DFT results

* PbZn3SSe3 (space group Pmm2), +1.5% uniaxial strain along [010], other dimensions held: GLLB-SC hole effective mass (harmonic mean over directions) 0.764 m₀
* Sc2Rh5SiB2 (space group P4/mbm): r2SCAN + SOC (remark: The undoped crystal's own electrons and holes change the coefficient by 10 μV/K or more up to 10²¹ per cm³ at 300 K, up to 10²¹ at 600 K and up to 10²¹ at 900 K, and the second set's often at heavier doping and lower temperature too. Those values, of which some even have their sign reversed, hang on the overlap, and on giving electrons and holes the same relaxation time. r2SCAN can close a real gap. HSE06 gives these bands no gap) thermopower S (undoped, a direction, 300 K) -15 μV/K, thermopower S (undoped, a direction, 600 K) -38 μV/K, thermopower S (undoped, a direction, 900 K) -56 μV/K, Seebeck coefficient Sc of the undoped material at room temperature -10 μV/K, Seebeck coefficient Sc of the undoped material at 600 K -20 μV/K, Seebeck coefficient Sc of the undoped material at 900 K -28 μV/K
* Fe5Al4 (space group I4/mmm): r2SCAN local magnetic moment on Al -0.07 Bohr magnetons
* Cs3LaY2S6 (space group C2/m): r2SCAN+rVV10 ΔEf -2.18 eV per atom
* Bi4GeTe7 (space group P-3m1), electrons: r2SCAN + SOC (remark: The undoped crystal's own electrons and holes change the coefficient by 10 μV/K or more up to 10¹⁹ per cm³ at 300 K, up to 10¹⁹ at 600 K and up to 10²⁰ at 900 K, and the second set's often at heavier doping and lower temperature too. Those values, of which some even have their sign reversed, hang on the gap, and on giving electrons and holes the same relaxation time. r2SCAN can close a real gap. HSE06 gives these bands a gap of 0.01 eV) thermoelectric power at 900 K and a carrier density of 1e+20 cm⁻³ -106 μV/K
* 4H-SiC (space group P63mc), Pb substituting for Si (site 1 of 2), 1 in 36: HSE06 calculated largest Eg near the Fermi energy 3.016 eV, calculated HOMO-LUMO energy gap ΔEHL 3.016 eV; vs experimental value: undoped SiC (4H, P63mc): band gap 3.27 eV (298 K)
* AgZn2InSe4 (space group I-4), light: sun, lifetime: 1, gap: own, bands: semilocal, shift: 0.58: r2SCAN+rVV10, with r2SCAN's spin-orbit correction and a shift set by hand (remark: with an input set by hand) calculated band-gap energy (Eg) in the PV cell 1.35 eV
* Ca2S5O (space group C2): HSE06 hole effective mass (harmonic mean over directions) 0.787 m₀
* NbVN2 (space group P6_3/mmc): r2SCAN calculated density 7.19 g/cm³, decomposition energy (negative if stable) 69 meV/atom, atomisation energy per atom 6.45 eV per atom, density of states at the Fermi level 0.32 per eV per atom
* TiTa5Mo4 (space group P4/mmm): r2SCAN calculated density 13.2 g/cm³
* Ca2PtGe2 (space group P4/mbm): r2SCAN Re(ε) at 633 nm 5.9, imaginary part of the dielectric constant at a wavelength of 633 nm 12
* cubic SrTiO3(110) grown on cubic ZrOS(110): r2SCAN+rVV10 with HSE06 band edges valence band offset (SrTiO3 relative to ZrOS) -1.69 eV, conduction band offset (SrTiO3 relative to ZrOS) -1.84 eV
* MgCo2In5 (space group P4_2/m): r2SCAN Curie transition temperature 99 K, mean-field ordering temperature 121 K, Weiss temperature 121 K, magnon energy bandwidth 169 meV
* Y2Co2B2C (space group C2/m): r2SCAN EFG Vzz (B) 1.08 ×10²¹ V/m², ηQ(B) 0.72, B quadrupolar coupling magnitude 1.06 MHz, highest ν_NQR(B) 0.575 MHz, EFG Vzz (C) -2.07 ×10²¹ V/m², ηQ(C) 0.33
* Sr3Hg2 (space group P4/mbm): r2SCAN light transmittance τv of a 10 nm layer 46 %, spectral extent of optical hyperbolicity 0.00 eV, absorptive part ε2 of the interband dielectric function averaged from 800 to 2500 nm 38
* Cu2CdGeTeS3 (space group Cm): GW (G0W0 from r2SCAN) quasiparticle residue at the top of the valence band 0.69, Z_CBM 0.75
* Ti8In4CN3 (space group P-3m1): r2SCAN C11 261 GPa, C12 61.7 GPa, C13 98.9 GPa, C33 261 GPa, C44 101 GPa, C14 1.2 GPa
* Nb2VRh (space group Ama2): r2SCAN Nb 4d PDOS at EF (states/eV/Nb atom) 0.47, V 3d PDOS at EF (states/eV/V atom) 0.87, Rh 4d PDOS at EF (states/eV/Rh atom) 0.35
* Nb2CoRh5 (space group Amm2): r2SCAN shear elastic modulus 123 GPa, elastic modulus 317 GPa, lateral contraction ratio ν 0.29, calculated density 11.1 g/cm³, incompressibility K 255 GPa, universal anisotropy index A^U 0.11
* TiVO3 (space group P1): r2SCAN+U shifted to the HSE06 gap static refractive index n(0) 3.07, high-frequency relative permittivity 9.41, refractive index at 589 nm 2.64, birefringence in the long-wavelength limit 0.136, birefringence (λ = 589 nm) 0.062, energy at which direct absorption first reaches 1 per micrometre 1.18 eV
* CaV2Ga4 (space group I4/mmm): r2SCAN D(EF) 0.19 per eV per atom
* SrGa4S7 (space group C2/c): PBEsol minimum optical phonon frequency ω_min at the Γ point (imaginary modes negative) 39.59 cm⁻¹, average high-frequency dielectric constant 5.538, isotropically averaged refractive index n(λ → ∞) 2.353
* KNaEuTaO5 (space group P4/nmm): r2SCAN magnetization M 0.00 μB per atom
* Ba4SbSe2Br (space group I4/mmm): r2SCAN+rVV10 electron effective mass m* 0.38 m₀